Calculations on intermetallic PdAg2Au4 [Cmmm] with r²SCAN yield a partial DOS of Pd 4d states at EF per eV and Pd atom of 0.60, a partial DOS of Ag 4d states at EF per eV and Ag atom of 0.035 and a partial DOS of Au 5d states at EF per eV and Au atom of 0.095.

With r2SCAN+rVV10, we obtain for intermetallic Ba2Pt4InBi3 [P-4m2] a partial DOS of Ba 5d states at EF per eV and Ba atom of 0.60, a partial DOS of Pt 5d states at EF per eV and Pt atom of 0.39, a partial DOS of In 5s states at EF per eV and In atom of 0.076, a partial DOS of In 5p states at EF per eV and In atom of 0.64, a partial DOS of Bi 6s states at EF per eV and Bi atom of 0.054 and a partial DOS of Bi 6p states at EF per eV and Bi atom of 0.52.

Calculations on intermetallic YMg4Ni [Pmma] with r²SCAN yield a partial DOS of Y 4d states at EF per eV and Y atom of 1.15 and a partial DOS of Ni 3d states at EF per eV and Ni atom of 0.45.

Calculations on the yttrium ruthenium silicide YRuSi2 [Pnma] with r²SCAN yield a partial DOS of Y 4d states at EF per eV and Y atom of 0.41, a partial DOS of Ru 4d states at EF per eV and Ru atom of 0.70 and a partial DOS of Si 3p states at EF per eV and Si atom of 0.20.

With r²SCAN, we obtain for the titanium cobalt gallium boride Ti2Co5GaB2 [P4/mbm] a partial DOS of Ti 3d states at EF per eV and Ti atom of 0.66, a partial DOS of Co 3d states at EF per eV and Co atom of 0.41, a partial DOS of Ga 4s states at EF per eV and Ga atom of 0.018, a partial DOS of Ga 4p states at EF per eV and Ga atom of 0.11 and a partial DOS of B 2p states at EF per eV and B atom of 0.10.

Calculations on CaYRhPd [P4mm] with r²SCAN yield a partial DOS of Ca 3d states at EF per eV and Ca atom of 0.15, a partial DOS of Y 4d states at EF per eV and Y atom of 0.34, a partial DOS of Rh 4d states at EF per eV and Rh atom of 0.31 and a partial DOS of Pd 4d states at EF per eV and Pd atom of 0.13.

Calculations on Ti3Ta2Nb3 [Immm] with r²SCAN yield a partial DOS of Ti 3d states at EF per eV and Ti atom of 1.24, a partial DOS of Ta 5d states at EF per eV and Ta atom of 1.06 and a partial DOS of Nb 4d states at EF per eV and Nb atom of 1.22.

Calculations on intermetallic MgAuZn [P-62m] with r²SCAN yield a partial DOS of Au 5d states at EF per eV and Au atom of 0.032 and a partial DOS of Zn 3d states at EF per eV and Zn atom of 0.005.

Calculations on YAu3Zn2 [P63/mmc] with r²SCAN yield a partial DOS of Y 4d states at EF per eV and Y atom of 0.69, a partial DOS of Au 5d states at EF per eV and Au atom of 0.065 and a partial DOS of Zn 3d states at EF per eV and Zn atom of 0.006.

With r²SCAN, we obtain for intermetallic LaPdZn [P-62m] a partial DOS of La 5d states at EF per eV and La atom of 1.01, a partial DOS of La 4f states at EF per eV and La atom of 0.14, a partial DOS of Pd 4d states at EF per eV and Pd atom of 0.13 and a partial DOS of Zn 3d states at EF per eV and Zn atom of 0.007.

With r2SCAN+rVV10, we obtain for NbSiTe [P4/nmm] a partial DOS of Nb 4d states at EF per eV and Nb atom of 0.99, a partial DOS of Si 3p states at EF per eV and Si atom of 0.064, a partial DOS of Te 5s states at EF per eV and Te atom of 0.012 and a partial DOS of Te 5p states at EF per eV and Te atom of 0.15.

With r²SCAN, we obtain for the barium gallium germanide Ba5Ga2Ge7 [C2/m] a partial DOS of Ba 5d states at EF per eV and Ba atom of 0.38, a partial DOS of Ga 4s states at EF per eV and Ga atom of 0.048, a partial DOS of Ga 4p states at EF per eV and Ga atom of 0.17, a partial DOS of Ge 4s states at EF per eV and Ge atom of 0.018 and a partial DOS of Ge 4p states at EF per eV and Ge atom of 0.24.

With r2SCAN+rVV10, we obtain for MnTeI [Pmmn] a partial DOS of Mn 3d states at EF per eV and Mn atom of 0.28, a partial DOS of Te 5s states at EF per eV and Te atom of 0.008, a partial DOS of Te 5p states at EF per eV and Te atom of 0.82 and a partial DOS of I 5p states at EF per eV and I atom of 0.35.

With r²SCAN, we obtain for the manganese rhodium phosphide Mn3RhP2 [Pmc21] a partial DOS of Mn 3d states at EF per eV and Mn atom of 0.51, a partial DOS of Rh 4d states at EF per eV and Rh atom of 0.52 and a partial DOS of P 3p states at EF per eV and P atom of 0.21.

Calculations on La2Cu4Zn3Ga [P-4m2] with r²SCAN yield a partial DOS of La 5d states at EF per eV and La atom of 1.29, a partial DOS of La 4f states at EF per eV and La atom of 0.092, a partial DOS of Cu 3d states at EF per eV and Cu atom of 0.10, a partial DOS of Zn 3d states at EF per eV and Zn atom of 0.010, a partial DOS of Ga 4s states at EF per eV and Ga atom of 0.042 and a partial DOS of Ga 4p states at EF per eV and Ga atom of 0.56.

Calculations on the calcium yttrium sulfide Ca5YS6 [C2/m] with r²SCAN yield a partial DOS of Ca 3d states at EF per eV and Ca atom of 0.27, a partial DOS of Y 4d states at EF per eV and Y atom of 0.73 and a partial DOS of S 3p states at EF per eV and S atom of 0.024.

Calculations on Pd6BiSe2 [I4mm] with r²SCAN yield a partial DOS of Pd 4d states at EF per eV and Pd atom of 0.50, a partial DOS of Bi 6s states at EF per eV and Bi atom of 0.099, a partial DOS of Bi 6p states at EF per eV and Bi atom of 0.62 and a partial DOS of Se 4p states at EF per eV and Se atom of 0.71.

With r²SCAN, we obtain for intermetallic Mg2ZrRh [P4mm] a partial DOS of Zr 4d states at EF per eV and Zr atom of 1.31 and a partial DOS of Rh 4d states at EF per eV and Rh atom of 0.37.

Calculations on TaNb2Ru [F-43m] with r²SCAN yield a partial DOS of Ta 5d states at EF per eV and Ta atom of 0.33, a partial DOS of Nb 4d states at EF per eV and Nb atom of 0.58 and a partial DOS of Ru 4d states at EF per eV and Ru atom of 0.56.

Calculations on hexagonal CuSe with r²SCAN yield a partial DOS of Cu 3d states at EF per eV and Cu atom of 0.23 and a partial DOS of Se 4p states at EF per eV and Se atom of 0.31.

Calculations on intermetallic CePtGa [Pnma] with r²SCAN yield a partial DOS of Ce 5d states at EF per eV and Ce atom of 0.51, a partial DOS of Ce 4f states at EF per eV and Ce atom of 1.68, a partial DOS of Pt 5d states at EF per eV and Pt atom of 0.14, a partial DOS of Ga 4s states at EF per eV and Ga atom of 0.035 and a partial DOS of Ga 4p states at EF per eV and Ga atom of 0.43.

With r²SCAN, we obtain for intermetallic Y5Co2Au [I4/mcm] a partial DOS of Y 4d states at EF per eV and Y atom of 0.89, a partial DOS of Co 3d states at EF per eV and Co atom of 0.45 and a partial DOS of Au 5d states at EF per eV and Au atom of 0.051.

With r2SCAN+rVV10, we obtain for the thorium plutonium selenide Th2PuSe3 [P-3m1] a partial DOS of Th 6d states at EF per eV and Th atom of 0.53, a partial DOS of Th 5f states at EF per eV and Th atom of 0.43, a partial DOS of Pu 6d states at EF per eV and Pu atom of 0.43, a partial DOS of Pu 5f states at EF per eV and Pu atom of 1.53 and a partial DOS of Se 4p states at EF per eV and Se atom of 0.050.

Calculations on the strontium nickel antimonide SrNi5Sb2 [Immm] with r²SCAN yield a partial DOS of Sr 4d states at EF per eV and Sr atom of 0.33, a partial DOS of Ni 3d states at EF per eV and Ni atom of 1.02, a partial DOS of Sb 5s states at EF per eV and Sb atom of 0.043 and a partial DOS of Sb 5p states at EF per eV and Sb atom of 0.47.

With r²SCAN, we obtain for the hafnium palladium copper phosphide Hf4PdCuP2 [Pm] a partial DOS of Hf 5d states at EF per eV and Hf atom of 0.77, a partial DOS of Pd 4d states at EF per eV and Pd atom of 0.23, a partial DOS of Cu 3d states at EF per eV and Cu atom of 0.15 and a partial DOS of P 3p states at EF per eV and P atom of 0.077.

With r²SCAN, we obtain for the lanthanum palladium copper germanide LaPdCuGe2 [P4/nmm] a partial DOS of La 5d states at EF per eV and La atom of 0.44, a partial DOS of La 4f states at EF per eV and La atom of 0.094, a partial DOS of Pd 4d states at EF per eV and Pd atom of 0.21, a partial DOS of Cu 3d states at EF per eV and Cu atom of 0.11, a partial DOS of Ge 4s states at EF per eV and Ge atom of 0.045 and a partial DOS of Ge 4p states at EF per eV and Ge atom of 0.36.

Calculations on the lanthanum zinc germanide La2Zn3Ge [Fmmm] with r²SCAN yield a partial DOS of La 5d states at EF per eV and La atom of 1.08, a partial DOS of La 4f states at EF per eV and La atom of 0.088, a partial DOS of Zn 3d states at EF per eV and Zn atom of 0.010, a partial DOS of Ge 4s states at EF per eV and Ge atom of 0.010 and a partial DOS of Ge 4p states at EF per eV and Ge atom of 0.13.

With r²SCAN, we obtain for the hafnium titanium boride HfTiB4 [P6/mmm] a partial DOS of Hf 5d states at EF per eV and Hf atom of 0.17, a partial DOS of Ti 3d states at EF per eV and Ti atom of 0.36 and a partial DOS of B 2p states at EF per eV and B atom of 0.033.

Calculations on intermetallic YZr2Ti2 [P4/mbm] with r²SCAN yield a partial DOS of Y 4d states at EF per eV and Y atom of 0.56, a partial DOS of Zr 4d states at EF per eV and Zr atom of 1.00 and a partial DOS of Ti 3d states at EF per eV and Ti atom of 0.93.

With r²SCAN, we obtain for intermetallic ScCu2Zn [P63/mmc] a partial DOS of Sc 3d states at EF per eV and Sc atom of 1.11, a partial DOS of Cu 3d states at EF per eV and Cu atom of 0.073 and a partial DOS of Zn 3d states at EF per eV and Zn atom of 0.012.

With r²SCAN, we obtain for intermetallic MgTiZnIn [Pmmm] a partial DOS of Ti 3d states at EF per eV and Ti atom of 0.85, a partial DOS of Zn 3d states at EF per eV and Zn atom of 0.007, a partial DOS of In 5s states at EF per eV and In atom of 0.007 and a partial DOS of In 5p states at EF per eV and In atom of 0.21.

Calculations on intermetallic Mg6Pt5Ga [Immm] with r²SCAN yield a partial DOS of Pt 5d states at EF per eV and Pt atom of 0.21, a partial DOS of Ga 4s states at EF per eV and Ga atom of 0.063 and a partial DOS of Ga 4p states at EF per eV and Ga atom of 0.35.